Calculated properties

r2SCAN predicts that Sn2NiSr2 (C2/m) has a real part of the dielectric function at 633 nm of 0.10 and an imaginary part of the dielectric constant at a wavelength of 633 nm of 14. r2SCAN predicts that Pd2SrGe (P63/mmc) has a real part of the dielectric function at 633 nm of -4.2 and an imaginary part of the dielectric constant at a wavelength of 633 nm of 6.9. r2SCAN gives In2PtRh3La2 (P3m1) a real part of the dielectric function at 633 nm of -0.89 and an imaginary part of the dielectric constant at a wavelength of 633 nm of 19. r2SCAN predicts that Lu2CoGa8 (P4/mmm) has a real part of the dielectric function at 633 nm of -2.1 and an imaginary part of the dielectric constant at a wavelength of 633 nm of 34. r2SCAN+rVV10 gives Y8AsP3Te4 (R-3m) a real part of the dielectric function at 633 nm of 5.5 and an imaginary part of the dielectric constant at a wavelength of 633 nm of 5.5. r2SCAN predicts that Ca2RhAg (P4/mmm) has a real part of the dielectric function at 633 nm of -8.6 and an imaginary part of the dielectric constant at a wavelength of 633 nm of 10. r2SCAN gives In8ZnCa2 (P4/mmm) a real part of the dielectric function at 633 nm of -24 and an imaginary part of the dielectric constant at a wavelength of 633 nm of 17. r2SCAN gives ZnCuTiHf (F-43m) a real part of the dielectric function at 633 nm of -0.86 and an imaginary part of the dielectric constant at a wavelength of 633 nm of 14.